We ran r2SCAN on hexagonal TiAl3C3 (P6_3/mmc, #194) and found that its visible light transmittance of a 10 nm film is 57 %, its hyperbolic window width is 0.90 eV and its mean interband ε″ (800–2500 nm) is 1.6. We ran r2SCAN on tetragonal Ir4PtAl5 (P4/mmm, #123) and found that its visible light transmittance of a 10 nm film is 41 %, its hyperbolic window width is 0.00 eV and its mean interband ε″ (800–2500 nm) is 34. We ran r2SCAN on tetragonal Ca2InSbN (P4/mmm, #123) and found that its visible light transmittance of a 10 nm film is 23 %, its hyperbolic window width is 0.53 eV and its mean interband ε″ (800–2500 nm) is 7.3.